Calculated properties

Task: estimate the r2SCAN+rVV10 result for monoclinic BaMnSiSe4 [P21/m] (at 300 K).
Answer: a-axis lattice thermal conductivity of a single 100 nm grain 0.61 W m-1 K-1, lattice thermal conductivity along the b axis within a single 100 nm grain 0.93 W m-1 K-1 and phonon thermal conductivity in the c direction inside one 100 nm grain 0.59 W m-1 K-1